cubic TaAgCu2 [Fm-3m, no. 225]
functional: PET-MAD-S 1.6 (machine-learned potential)
V/N: 14.3 Å3/atom

tetragonal Sr4BiP2 [I-42d, no. 122]
functional: r2SCAN+rVV10
worst-axis ρ0λ: 40.8 ×10⁻¹⁶ Ω m²

tetragonal Sr2Au4GeSi3 [P-4m2, no. 115]
functional: DFT (r2SCAN)
formation energy from the elements: -0.50 eV/atom

monoclinic Bi2Mo3O12 [C2/c, no. 15]
functional: DFT (r2SCAN)
zz component of the Bi electric-field-gradient tensor in its principal axis system: 8.09 ×10²¹ V/m²
η of the EFG at Bi: 0.40
magnitude of the Bi quadrupole coupling constant: 82.5 MHz
frequency of the uppermost Bi NQR line: 13.6 MHz

monoclinic YScGe2O7 [C2, no. 5]
functional: DFT (r2SCAN)
maximum TSM electromechanical coupling k²: 33.2 %
maximum e31,f: 1.64 C m⁻²
highest piezoelectric harvester figure of merit: 20.9 GPa

monoclinic LaYCo2Si4 [Pm, no. 6]
functional: DFT (r2SCAN)
Co 3d PDOS per atom integrated over occupied states: 8.0
EF-referenced center of mass of the occupied Co 3d partial DOS: -2.09 eV
Si 3p PDOS per atom integrated over occupied states: 2.9
EF-referenced center of mass of the occupied Si 3p partial DOS: -3.59 eV

Hf0.5Al0.39Si0.11O1.805 glass
functional: r2SCAN+rVV10
remark: a learned potential made the glass
Cahill minimum lattice thermal conductivity at room temperature: 0.99 W/(m K)
κ_min (Cahill-Pohl, high-T limit): 1.1 W/(m K)
speed of sound (longitudinal): 5.12 km/s
transverse sound velocity: 2.71 km/s

hexagonal ordered Sc1.5Ga0.5N [P63/mmc, no. 194]
functional: anisotropic Eliashberg theory in r2SCAN
anisotropic Eliashberg Tc with the r2SCAN functional (incl. SOC correction, if any): 8.6 K

tetragonal YTi2Ru3 [P4/mmm, no. 123]
functional: MACE-MPA-0 (machine-learned potential)
remark: without LO-TO splitting
highest-frequency Γ mode without LO–TO splitting: 291 cm-1

monoclinic SrCuScSe3 [P21/m, no. 11], Ni on the Sc site (NiSc), under the most favorable growth conditions for the defect
functional: r2SCAN with HSE06 band edges
remark: further charges may be stable
formation energy (charge -1, Fermi level at VBM): 1.23 eV
formation energy (charge -2, Fermi level at VBM): 2.89 eV
formation energy (charge -3, Fermi level at VBM): 4.51 eV

tetragonal MgGaAlSe4 [I-4, no. 82], electron carriers
functional: HSE06 + spin-orbit coupling
highest power factor normalised by the relaxation time at room temperature: 5.0 ×10¹⁰ W/(m K² s)
highest power factor normalised by the relaxation time at 600 K: 17 ×10¹⁰ W/(m K² s)
highest power factor normalised by the relaxation time at 900 K: 35 ×10¹⁰ W/(m K² s)

monoclinic Y4Al2O9 [P21/c, no. 14], electron carriers
functional: r2SCAN + spin-orbit coupling
Seebeck coefficient (1e+18 cm⁻³ doping, 600 K): -496 μV/K
Seebeck coefficient (1e+19 cm⁻³ doping, 600 K): -300 μV/K
Seebeck coefficient (1e+20 cm⁻³ doping, 600 K): -127 μV/K

Sr2PdO4 [I4/mmm]
functional: DFT (r2SCAN)
reflectance trough wavelength: 510 nm
R at the reflectance dip: 11 %

triclinic IrCu7Zn4 [P-1, no. 2]
functional: DFT (r2SCAN)
worst-axis ρ0λ: 19.4 ×10⁻¹⁶ Ω m²

rhombohedral AuGaSn2 [R3m, no. 160]
functional: DFT (r2SCAN)
zz component of the Ga electric-field-gradient tensor in its principal axis system: 1.16 ×10²¹ V/m²
η of the EFG at Ga: 0.00
magnitude of the Ga quadrupole coupling constant: 4.79 MHz
frequency of the uppermost Ga NQR line: 2.40 MHz

ZrPd8 [I4/mmm]
functional: DFT (r2SCAN)
reflectivity at 450 nm: 53 %
reflectivity at 550 nm: 56 %
reflectivity at 633 nm: 56 %
reflectivity at 650 nm: 55 %